{"formula": "Cd5HgS3Se3", "sg": "Cm", "xc": "Stillinger-Weber (force field)", "unit cell volume (24 atoms) [Å³]": 631.0}
{"formula": "BaSeS2", "sg": "P-421m", "xc": "DFT (PBE)", "unit cell volume (Z = 2) [Å³]": 209.9, "volume per atom [Å³]": 26.24}
{"formula": "pyrargyrite (Ag3SbS3)", "xc": "r²SCAN+rVV10", "unit cell volume (hexagonal axes) [Å³]": 862.3, "number of atoms in the cell": 42}
{"formula": "Sc4PdPt3Zn2", "sg": "Cm", "xc": "HISS", "unit cell volume [Å³]": 361.4, "number of formula units Z": 2}
{"formula": "ordered AlAs0.2Sb0.8", "sg": "Cm", "xc": "DFT (r2SCAN)", "unit cell volume [Å³]": 562.0, "number of atoms in the cell": 20, "volume per atom [Å³]": 28.10}
{"formula": "double perovskite Sr2MgTeO6", "sg": "I4/m", "xc": "r²SCAN+U+rVV10", "unit cell volume (20 atoms) [Å³]": 246.2}
{"formula": "RbLiHgTe2", "sg": "I-4m2", "xc": "DFT-LDA", "unit cell volume [Å³]": 294.4, "number of atoms in the cell": 10}
{"formula": "BaMgPdAl", "sg": "R3m", "xc": "DFT (r2SCAN)", "unit cell volume (hexagonal axes) [Å³]": 328.0, "number of formula units Z": 3, "volume per atom [Å³]": 27.33}
{"formula": "Hf2TiSiO8", "sg": "Imm2", "xc": "SevenNet-l3i5 (machine-learned potential)", "unit cell volume [Å³]": 263.6, "number of atoms in the cell": 24}
{"formula": "ZrNi2Si2", "sg": "Fmmm", "xc": "HISS", "unit cell volume (Z = 4) [Å³]": 266.9}
{"formula": "theta-TaN", "xc": "DFT (PBE)", "unit cell volume [Å³]": 21.83, "number of formula units Z": 1, "volume per atom [Å³]": 10.92}
{"formula": "PdPtGeSi", "sg": "Pm", "xc": "DFT (PBE)", "unit cell volume [Å³]": 128.1, "number of formula units Z": 2, "volume per atom [Å³]": 16.01}